Q: What does r2SCAN with spin–orbit coupling give for electrons in YBiMg2O6 (R3)?
A: The highest power factor over relaxation time (300 K) is 2.9 ×10¹⁰ W/(m K² s), the highest power factor over relaxation time (600 K) is 7.2 ×10¹⁰ W/(m K² s) and the highest power factor over relaxation time (900 K) is 11 ×10¹⁰ W/(m K² s).

Q: What does DFT (PBEsol) give for the (001) surface of ScNiGa2 (Cmcm) (6.4 Å film)?
A: The surface energy is 1.90 J/m2.

Task: estimate the r2SCAN+rVV10 result for In2IClBr4 (P1, #1) (remark: doubtful).
Answer: mean electron mass 0.45 m_e

Q: What does r2SCAN+rVV10 give for 62.3ZnO-15Al2O3-18GeO2-4.8In2O3 glass (mol%) (remark: a learned potential made the glass; this method failed its lab check; its conductivities tend to be low)?
A: The Allen-Feldman thermal conductivity (600 K) is 0.858 W/(m K).